Computed values

At the r²SCAN level, Y4ZrN5 (I4/m) shows a logarithmic mean energy of the phonons that couple in r2SCAN of 33.4 meV, a London penetration depth without defects in r2SCAN of 57 nm, a coherence length without defects in r2SCAN of 3915 nm and a product of λ and the phonons' mean square energy in r2SCAN of 612 meV².
According to r²SCAN, Tb2ScSe3 (P-3m1) has a logarithmic mean energy of the phonons that couple in r2SCAN of 9.4 meV, a London penetration depth without defects of 48 nm, a coherence length without defects in r2SCAN of 77 nm, a spread of the superconducting gap over the Fermi surface in r2SCAN of 61 % and a product of λ and the phonons' mean square energy in r2SCAN of 141 meV².